Simulation summary

wurtzite AlN, Zn$_{\mathrm{Al}}$-Be$_{\mathrm{Al}}$ complex
functional: HSE06 hybrid DFT
remark: shallow levels aren't counted
maximum stable defect charge q: 1 e
most negative stable charge state: -2 e

h-BN, V$_{\mathrm{B}}$-Be$_{\mathrm{B}}$ complex
functional: HSE06 hybrid DFT
remark: Be_B–v_B(0) can rearrange into a lower defect; Be_B–v_B(0) has rearranged away from the named sites; Be_B–v_B can rearrange into a lower defect; shallow levels aren't counted
maximum stable defect charge q: 0 e

monoclinic HfO2 (P21/c), Ba on Hf's site next to interstitial H
functional: HSE06 hybrid DFT
remark: the host may rearrange around Ba_Hf–H_i(+1); shallow levels aren't counted
maximum stable defect charge q: 1 e

β-Ga$_{2}$O$_{3}$ (C2/m), Ge$_{\mathrm{Ga}}$-C$_{\mathrm{O}}$ complex
functional: HSE06 hybrid DFT
remark: the host may rearrange around C_O–Ge_Ga(+7); C_O–Ge_Ga(+7) may not be converged; shallow levels aren't counted
maximum stable defect charge q: 7 e

wurtzite ZnO (P63mc), Cu on Zn's site next to interstitial Zn
functional: HSE06 hybrid DFT
remark: Cu_Zn–Zn_i(+2) has rearranged away from the named sites; shallow levels aren't counted
maximum stable defect charge q: 2 e

4H-CSi (P6$_{3}$mc), H$_{\mathrm{i}}$-C$_{\mathrm{Si}}$ complex
functional: HSE06 hybrid DFT
remark: shallow levels aren't counted
maximum stable defect charge q: 1 e
most negative stable charge state: -1 e

ceria (CeO$_{2}$), Sc$_{\mathrm{Ce}}$ center
functional: HSE06 hybrid DFT
remark: the host may rearrange around Sc_Ce(+2); shallow levels aren't counted
maximum stable defect charge q: 2 e

2H-Se$_{2}$W (P6$_{3}$/mmc), Ta$_{\mathrm{W}}$-P$_{\mathrm{Se}}$ complex
functional: HSE06 hybrid DFT
remark: shallow levels aren't counted
maximum stable defect charge q: 0 e
most negative stable charge state: -2 e

2H-S$_{2}$W (P6$_{3}$/mmc), V$_{\mathrm{W}}$-O$_{\mathrm{S}}$ complex
functional: HSE06 hybrid DFT
remark: shallow levels aren't counted
maximum stable defect charge q: 0 e

alpha-quartz O$_{2}$Si (P3$_{2}$21), C$_{\mathrm{O}}$-C$_{\mathrm{O}}$ complex
functional: HSE06 hybrid DFT
remark: the host may rearrange around C_O–C_O(+2); shallow levels aren't counted
maximum stable defect charge q: 2 e

β-N$_{4}$Si$_{3}$, P$_{\mathrm{Si}}$-O$_{\mathrm{N}}$ complex
functional: HSE06 hybrid DFT
remark: shallow levels aren't counted
maximum stable defect charge q: 2 e

zinc-blende GaAs (F-43m), Cu on Ga's site next to Sn on Ga's site
functional: HSE06 hybrid DFT
remark: shallow levels aren't counted
maximum stable defect charge q: 0 e
most negative stable charge state: -1 e

α-Al$_{2}$O$_{3}$ (R-3c), N$_{\mathrm{O}}$-N$_{\mathrm{O}}$ complex
functional: HSE06 hybrid DFT
remark: N_O–N_O(+4) may not be converged; the host may rearrange around N_O–N_O(+4); shallow levels aren't counted
maximum stable defect charge q: 4 e

anatase O$_{2}$Ti, V$_{\mathrm{Ti}}$-V$_{\mathrm{O}}$ complex
functional: HSE06 hybrid DFT
remark: the host may rearrange around v_O–v_Ti(+2); a lower state of v_O–v_Ti(+2) may be missing; shallow levels aren't counted
maximum stable defect charge q: 2 e